{"compound": "V5WRh2", "space_group": "Amm2", "method": "r2SCAN meta-GGA", "states at Fermi level with spin-orbit coupling [per eV per atom]": 0.93, "cohesive energy with spin-orbit coupling [eV/atom]": 5.41}